| crystal | symmetry | method | plasma energy ħω_p [eV] | r.m.s. Fermi speed [×10⁵ m/s] | product of electrical resistivity ρ and carrier mean free path λ [×10⁻¹⁶ Ω m²] | ω_p,min [eV] | maximum plasma frequency [eV] | ρλ product along the best axis [×10⁻¹⁶ Ω m²] |
|---|---|---|---|---|---|---|---|---|
| Hf3CoGe3 (hafnium cobalt germanide) | #12 | DFT-r2SCAN | 2.37 | 3.09 | 28.2 | 2.00 | 2.71 | 21.4 |